compound; symmetry; theory; result
CsScMo2O8; P-3m1; PBE; "volume of the unit cell 251.5 Å³; number of formula units Z 1"
H2Li2OS; Pm; SevenNet-l3i5+D3(BJ) (machine-learned potential); "volume of the unit cell 62.90 Å³; number of formula units Z 1; volume per atom 10.48 Å³"
CsTaCl3 (cesium tantalum chloride); P63/mmc; PBEsol; volume of the unit cell (10 atoms) 263.8 Å³
MnRuO3(SO4); C2221; r²SCAN+U+rVV10; "volume of the unit cell 988.0 Å³; number of atoms in the cell 80"
CsAuTe; Pmma; HSEsol; "volume of the unit cell 235.7 Å³; number of atoms in the cell 6; volume per atom 39.29 Å³"
Ge3N8Si3; R-3m; HSE06; "volume of the unit cell (hexagonal axes) 376.3 Å³; number of formula units Z 3"
In-Al compound InAl2; P-3m1; PBEsol; volume of the unit cell (3 atoms) 58.51 Å³
In4S3; P42/m; r²SCAN; "volume of the unit cell 782.0 Å³; number of atoms in the cell 28"